Task: estimate the HSE06 with r²SCAN's spin-orbit shift result for a GaGeTe/MoSi2N4 heterobilayer.
Answer: calculated bandgap of the bottom layer 2.396 eV and calculated bandgap of the top layer 1.585 eV

Task: estimate the HSE06 with r²SCAN's spin-orbit shift result for a HfNBr/PtSe2 heterobilayer.
Answer: calculated bandgap of the bottom layer 1.74 eV and calculated bandgap of the top layer 2.97 eV

Q: What does HSE06 with r²SCAN's spin-orbit shift give for a WSSe/MoTe2 heterobilayer?
A: The calculated bandgap of the bottom layer is 1.37 eV and the calculated bandgap of the top layer is 1.90 eV.

Q: What does HSE06 with r²SCAN's spin-orbit shift give for MoTeS on MgPSe3?
A: The calculated bandgap of the bottom layer is 3.04 eV and the calculated bandgap of the top layer is 1.49 eV.

Task: estimate the HSE06 with r²SCAN's spin-orbit shift result for Bi2Te2S on Sb2Te3.
Answer: calculated bandgap of the bottom layer 0.718 eV

Q: What does HSE06 with r²SCAN's spin-orbit shift give for a GeI2/GeH heterobilayer?
A: The calculated bandgap of the bottom layer is 1.95 eV and the calculated bandgap of the top layer is 2.66 eV.

Task: estimate the HSE06 with r²SCAN's spin-orbit shift result for a MoSSe/PdS2 heterobilayer.
Answer: calculated bandgap of the bottom layer 2.214 eV and calculated bandgap of the top layer 1.938 eV

Task: estimate the HSE06 with r²SCAN's spin-orbit shift result for WTeSe on MoS2.
Answer: calculated bandgap of the bottom layer 2.074 eV and calculated bandgap of the top layer 1.493 eV